Computed values

formula  space group  case  functional  remark  result
monoclinic Nb₂Ti  C2/m, no. 12  -  DFT (r2SCAN)  -  ε_2 at 3 eV excluding the intraband (Drude) term 17; ε_2 at 5 eV excluding the intraband (Drude) term 13
ZrCo6Ge6  P6/mmm  -  DFT (r2SCAN)  -  electric field gradient V_zz at Zr -6.48 ×10²¹ V/m²; asymmetry parameter of the electric field gradient at Zr 0.00; Zr quadrupolar coupling magnitude 27.6 MHz; position of the highest-frequency peak in the zirconium NQR spectrum 8.28 MHz; electric field gradient V_zz at Co -1.08 ×10²¹ V/m²; asymmetry parameter of the electric field gradient at Co 0.90
orthorhombic AuMg₅  Cmcm, no. 63  -  DFT (r2SCAN)  -  incompressibility 46 GPa
CuInZrS3  P21/m  -  DFT (r2SCAN)  -  modulus of elasticity in shear 23.1 GPa; Young modulus 58.2 GPa; lateral contraction ratio ν 0.26; theoretical density 4.58 g/cm³; bulk modulus 38.3 GPa; Ranganathan–Ostoja-Starzewski anisotropy index 1.1
C49 zirconium disilicide  -  uniaxial strain ε = +3% along [100]  PET-OMat-S (machine-learned potential)  -  lowest zone-center optical phonon frequency (negative if imaginary) 134.8 cm-1
rhombohedral Bi₂GeSe₄  R3m, no. 160  holes in the valence band  r2SCAN + SOC  The undoped crystal's own electrons and holes change the coefficient by 10 μV/K or more up to 10¹⁹ per cm³ at 300 K, up to 10²⁰ at 600 K and up to 10²⁰ at 900 K, and the second set's often at heavier doping and lower temperature too. Those values, of which some even have their sign reversed, hang on the overlap, and on giving electrons and holes the same relaxation time. r2SCAN can close a real gap. HSE06 gives these bands a gap of 0.03 eV  maximum PF/τ at 300 K 6.6 ×10¹⁰ W/(m K² s); maximum PF/τ at 600 K 12 ×10¹⁰ W/(m K² s); maximum PF/τ at 900 K 14 ×10¹⁰ W/(m K² s)
rhombohedral VAgCl₆  R3̄, no. 148  -  DFT (r2SCAN)  -  calculated band gap E_g 0.55 eV
rhombohedral potassium trichloride  R3̄m, no. 166  -  hybrid DFT (HSE06)  -  theoretical density 1.513 g/cm³; nearest-neighbor distance averaged over all atoms 2.506 angstrom; cell parameter a 5.090 angstrom; length of lattice vector c 21.35 angstrom; average distance between each Cl atom and its closest neighbour 2.272 angstrom
cubic ZnW₂O₄  Fd3̄m, no. 227  biaxial ε_∥ = -1.5%, (111) plane  DFT-PBEsol  -  lowest zone-center optical phonon frequency (negative if imaginary) -357.6 cm-1
monoclinic C₁₀H₁₂MnN₆O₂Se₂  P2₁/c, no. 14  -  r2SCAN+rVV10  -  minimum oxygen–hydrogen bond distance d_min 0.98 angstrom; minimum carbon–hydrogen bond distance d_min 1.08 angstrom; minimum carbon–nitrogen bond distance d_min 1.17 angstrom; minimum carbon–selenium bond distance d_min 1.78 angstrom; minimum manganese–nitrogen bond distance d_min 2.15 angstrom
tetragonal TlCsSeO₄  I4̄, no. 82  -  r2SCAN+rVV10  -  mean net atomic charge of Cs from Bader analysis 0.90 e; mean net atomic charge of Tl from Bader analysis 0.83 e; mean net atomic charge of Se from Bader analysis 2.92 e; mean net atomic charge of O from Bader analysis -1.16 e
orthorhombic RuCrV₄  Cmmm, no. 65  -  DFT (r2SCAN)  -  density of electronic states at ε_F 0.44 per eV per atom